First-principles data

We ran PBEsol on tetragonal Cs1 K1 O4 Os1 in I-4 and found that its conventional cell volume (14 atoms) is 352.5 Å³ and its volume per atom is 25.18 Å³.

We ran PBEsol on monoclinic Al1 In4 Sb5 in Cm and found that its cell volume V is 668.9 Å³, its number of formula units Z is 2 and its volume per atom is 33.45 Å³.